Calculated properties

According to r2SCAN shifted to the HSE06 gap, RhSiTe (space group No. 14) has a calculated absorption threshold measured from the band-gap energy of 0.23 eV, a direct absorption onset at α = 10 μm⁻¹ of 1.45 eV, an absorption coefficient at 589 nm from direct transitions of 31 per μm and a maximum theoretical PV efficiency for a 0.5-micrometer-thick absorber (direct absorption only) of 24.8 %.